Q: What does r²SCAN give for Ti6V7C12 in No. 148?
A: The cell volume (hexagonal axes) is 731.2 Å³ and the number of formula units Z is 3.

Task: estimate the r2SCAN+rVV10 result for AlP in P63/mmc.
Answer: volume of the unit cell 103.4 Å³ and number of atoms in the cell 4

Q: What does r²SCAN give for Co2Ni4Cu in No. 166?
A: The volume of the conventional unit cell (hexagonal axes, 21 atoms) is 224.7 Å³ and the volume per atom is 10.70 Å³.

Q: What does PET-OMAD-S (machine-learned potential) give for HfRu3 in No. 221?
A: The unit cell volume is 59.30 Å³ and the number of atoms in the cell is 4.

Task: estimate the PET-OMAD-S (machine-learned potential) result for YAg2In in Fm-3m.
Answer: cell volume V 325.2 Å³ and number of atoms in the cell 16

Q: What does r²SCAN give for CdI2-type Zn(OH)2?
A: The unit cell volume is 40.45 Å³ and the number of formula units Z is 1.

Q: What does r2SCAN+SOC give for RhAl6Ge2 in No. 189?
A: The conventional cell volume is 147.5 Å³, the number of formula units Z is 1 and the volume per atom is 16.38 Å³.

Q: What does r²SCAN give for Rh3Ir in No. 139?
A: The cell volume V (8 atoms) is 111.0 Å³.

Task: estimate the r²SCAN result for LiLaNi in P-62m.
Answer: volume of the conventional unit cell (9 atoms) 184.9 Å³ and volume per atom 20.54 Å³

Q: What does r2SCAN+D4 give for SbN2F7 in No. 8?
A: The unit cell volume is 275.8 Å³, the number of formula units Z is 2 and the volume per atom is 13.79 Å³.

Task: estimate the HSE03 result for Fe4IrPdGe2 in No. 115 (remark: doubtful: it relaxed to a cell whose proportions differ from the given one's by over 8%).
Answer: unit cell volume 106.6 Å³ and number of atoms in the cell 8

Q: What does r²SCAN give for Ir5Rh4 in No. 71?
A: The cell volume V (Z = 2) is 251.7 Å³.

Task: estimate the Stillinger-Weber (force field) result for CdZnSSe in No. 26.
Answer: conventional cell volume 189.7 Å³ and number of formula units Z 2

Task: estimate the GGA-PBEsol result for SnGe5Te6 in No. 6.
Answer: unit cell volume (12 atoms) 325.8 Å³

Q: What does r²SCAN give for HfNbSi2 in No. 11?
A: The unit cell volume is 128.6 Å³, the number of atoms in the cell is 8 and the volume per atom is 16.07 Å³.

Task: estimate the r2SCAN+U result for Fe3TiO6 in Pna21.
Answer: unit-cell volume (Z = 4) 435.6 Å³